First-principles data

When Si4CH3Br (P3) is calculated with HSE06+D3, the net magnetic moment is 0.00 μB/formula unit.
When rhombohedral F₃Fe (R-3c) is calculated with PBEsol (remark: not the ground state), the net magnetic moment is 5.0 μB/formula unit.
When Al₈He (Fm-3m) is calculated with r2SCAN, the net magnetic moment is 0.00 μB/formula unit.
When AuIn₃Mg₆ (P2₁/m) is calculated with r2SCAN, the net magnetic moment is 0.00 μB/formula unit.
When K3HTe (Pm-3m) is calculated with r2SCAN, the net magnetic moment is 0.00 μB/formula unit.
We ran PBE on MnP-type PW (Pnma) and found that its net magnetic moment is 0.00 μB/formula unit.
We ran r2SCAN on Au3InO6 (R-3m) and found that its net magnetic moment is 0.00 μB/formula unit.
When AlMn (P4/mmm) is calculated with WC (remark: not the ground state), the net magnetic moment is 0.00 μB/formula unit.